{"compound": "NiAs-type niobium monosulfide", "method": "PBEsol with the coupling to phonons", "Sommerfeld coefficient γ [mJ/(mol K²)]": 7.60}
{"compound": "ordered Ba0.25Sr0.75", "space_group": "Fm-3m", "method": "r2SCAN", "density [g/cm³]": 2.87, "energy above competing phases [meV/atom]": 16, "states at Fermi level [per eV per atom]": 1.24}
{"compound": "BaPSe3", "space_group": "P2_1/c", "method": "PBEsol", "mean electron mass [m_e]": 0.87}
{"compound": "ScZn2O2N", "space_group": "R3m", "method": "HSE06+D3", "energy of formation [eV/atom]": -1.82}